Crystal  Space group  Case  Method  Remark  Result  experiment
ErRhSn  P-62m  (11-20) surface, ending in Sn over 2 Er  r²SCAN  -  E_vac − E_F 3.61 eV  -
(011)-oriented VFe₂B₄ surface  Immm, orthorhombic  terminated by Fe over B and, on the other side, terminated by V over Fe  r²SCAN  -  averaged surface energy E_surf 3.32 J/m^2; average of the principal surface stresses (mean of both faces, tension positive) 0.7 N/m  -
La3Al2CrO9  P-3m1  -  r²SCAN+U  -  C11 390 GPa; C12 121 GPa; C13 115 GPa; C33 398 GPa; C44 130 GPa; C14 8.1 GPa  -
RbSr2NpO6  P21/c  -  r²SCAN shifted to the HSE06 gap  -  index of refraction for b-polarized light (589 nm) 1.94; refractive index at 589 nm for light polarized nearly perpendicular to the ab plane 1.95; refractive index at 589 nm in a direction 9° from the a axis 1.97  -
ytterbium(II) borohydride  P4₂/m, tetragonal  -  r²SCAN  -  average electron effective mass 0.67 m₀  -
NiSbSe₄  P2/m, monoclinic  -  r²SCAN+rVV10  -  nickel 3d occupation number per atom 8.6; barycentre of the filled part of the Ni 3d band referenced to the Fermi energy -2.84 eV; antimony 5s occupation number per atom 1.6; barycentre of the filled part of the Sb 5s band referenced to the Fermi energy -10.15 eV; antimony 5p occupation number per atom 2.6; selenium 4p occupation number per atom 4.4  -
non-crystalline Te-Ge (25 at.% Ge, balance Te)  -  -  r²SCAN+rVV10  a learned potential made the glass  ρ 5.431 g/cm^3; Young's modulus 20.488 GPa; average coordination number Z 2.577; mean bond distance 2.703 angstrom; energy of formation ΔE_f 0.068 eV atom⁻¹  -
zinc-blende boron nitride  -  Na hopping between interstitial positions, 1+ charge state  r²SCAN  -  migration barrier for 3D diffusion 1.76 eV  -
Fr2LiVS4  Fddd  -  r²SCAN+rVV10  -  average net Bader charge per Fr atom 0.84 e; average net Bader charge per Li atom 0.87 e; average net Bader charge per V atom 1.61 e; average net Bader charge per S atom -1.04 e  -
LaY₃Mg₆  P2₁/m, monoclinic  -  r²SCAN  -  volume per atom 27.4 A^3/atom  -
LaGaTe₃  P1̄, triclinic  -  r²SCAN+rVV10  -  mass density 6.21 g/cm^3; formation energy with respect to competing phases 50 meV atom⁻¹; atomization energy per atom 4.06 eV atom⁻¹; electronic density of states at the Fermi level N(E_F) 0.07 per eV per atom  LaGaTe3 (hexagonal): density 6.41 g/cm³ (X-ray density)
LuWO4  P2/c  at 15 GPa  r²SCAN  -  softest optical mode frequency at q = 0 (negative if unstable) 107.9 cm⁻¹  -
Sc₂Pt₂GaAl₃  Cm, monoclinic  -  r²SCAN  -  density of states at the Fermi energy 0.36 per eV per atom  -
rock-salt KBr  Fm-3m  -  r²SCAN  -  formation enthalpy -1.99 eV atom⁻¹  formation enthalpy -392.17 kJ/mol (298 K)
K₃LiPu₂O₆  C2/m, monoclinic  -  r²SCAN  -  magnitude of the Pu spin magnetic moment with spin-orbit coupling 3.39 μ_B  -
cubic Sc2O3  Ia-3  O vacancy  PBE0  -  trap level E_t − E_v (+1/+2) 3.81 eV; trap level E_t − E_v (0/+1) 4.60 eV; trap level E_t − E_v (-1/0) 5.85 eV  -